1. ZnMoN₂ [P6₃/mmc, No. 194]: the study of doping limits (r2SCAN, against HSE06's band edges) p-type doping limit above the valence-band top -0.86 eV, n-type doping limit below the conduction-band bottom 0.85 eV
2. KY2AsTe2 [P-3m1]: the study of doping limits (r2SCAN+rVV10, against HSE06's band edges) p-type doping limit above the valence-band top -0.20 eV, n-type doping limit below the conduction-band bottom -1.14 eV
3. Cd₄Al₆O₁₃ [I-43m, No. 217]: the study of doping limits (r2SCAN, against HSE06's band edges) p-type doping limit above the valence-band top 1.43 eV, n-type doping limit below the conduction-band bottom -1.20 eV
4. CuMg₂AlSe₄ [Pmn2₁, No. 31]: the study of doping limits (r2SCAN, against HSE06's band edges) p-type doping limit above the valence-band top 0.73 eV, n-type doping limit below the conduction-band bottom 1.09 eV, lower doping limit 0.73 eV
5. Li₂Mg₃Ge₂Se₈ [Pc, No. 7]: the study of doping limits (r2SCAN, against HSE06's band edges) p-type doping limit above the valence-band top 1.18 eV, n-type doping limit below the conduction-band bottom 1.08 eV, lower doping limit 1.08 eV
6. Zn₂AlSiPSe₄ [C222, No. 21]: the study of doping limits (r2SCAN, against HSE06's band edges) p-type doping limit above the valence-band top 0.86 eV, n-type doping limit below the conduction-band bottom 0.92 eV, lower doping limit 0.86 eV
7. MgZnSnO₄ [P4₃22, No. 95]: the study of doping limits (r2SCAN, against HSE06's band edges) p-type doping limit above the valence-band top 1.61 eV, n-type doping limit below the conduction-band bottom -0.27 eV